Compound; Symmetry; Functional; Result
monoclinic CdSnGeO5; C2/c; DFT-r2SCAN; "electron mass (along b) 0.26 m_e; electron mass (at 14° from [101]) 0.27 m_e; electron mass (at 9° from [10−1]) 0.30 m_e"
triclinic C7H8O3; P-1; r²SCAN+rVV10; "electron mass (at 24° from [1−11]) 7.5 m_e; electron mass (at 17° from [1−1−1]) 12 m_e; electron mass (at 20° from [11−1]) 36 m_e"
rhombohedral nickel(III) fluoride (NiF3); R-3; r²SCAN+U; "electron mass (in the ab plane) 4.1 m_e; electron mass (along c) 2.0 m_e"
rhombohedral NiCo2AsO6; R3; r²SCAN+U; "electron mass (in the ab plane) 8.5 m_e; electron mass (along c) 26 m_e"
BaPdCl4; Pbcn; r²SCAN+rVV10; "electron mass (along a) 0.90 m_e; electron mass (along b) 1.4 m_e; electron mass (along c) 3.6 m_e"
C16H12Cl2OS; P21; r²SCAN+rVV10; "electron mass (along b) 6.5 m_e; electron mass (at 9° from [101]) 40 m_e"
orthorhombic C4H8N2O2; Pbca; r²SCAN+rVV10; "electron mass (along c) 12 m_e; electron mass (along b) 14 m_e; electron mass (along a) 17 m_e"
rhombohedral LiRh(CO3)2; R-3; DFT-r2SCAN; "electron mass (in the ab plane) 3.4 m_e; electron mass (along c) 6.8 m_e"
6H-Ba3NdRu2O9; -; DFT-r2SCAN; "electron mass (in the ab plane) 2.1 m_e; electron mass (along c) 1.4 m_e"
triclinic scandium sesquiselenide (Sc2Se3); P-1; DFT-r2SCAN; "electron mass (at 9° from the normal to the bc plane) 0.57 m_e; electron mass (at 3° from b) 0.79 m_e; electron mass (normal to the ab plane) 30 m_e"
orthorhombic KSrTiF6; Imma; r²SCAN+U; electron mass (along a) 4.5 m_e
triclinic Li3AsO4·8H2O; P1; r²SCAN+rVV10; "electron mass (at 11° from the normal to the ac plane) 0.56 m_e; electron mass (at 13° from c) 0.57 m_e; electron mass (at 15° from a) 0.60 m_e"
triclinic C13H11ClN2O2; P-1; r²SCAN+rVV10; "electron mass (at 8° from [111]) 15 m_e; electron mass (at 25° from [1−10]) 28 m_e"
monoclinic calcium titanium trioxide (CaTiO3); P2_1/c; DFT-r2SCAN; "electron mass (along b) 2.7 m_e; electron mass (at 14° from the normal to the ab plane) 4.3 m_e; electron mass (at 14° from a) 6.9 m_e"
Rb2Cd5As4; Cmcm; r²SCAN+rVV10; "electron mass (along a) 0.033 m_e; electron mass (along b) 0.039 m_e; electron mass (along c) 0.048 m_e"
rhombohedral Ge3(PO4)F3; R3; DFT-r2SCAN; "electron mass (in the ab plane) 0.95 m_e; electron mass (along c) 1.8 m_e"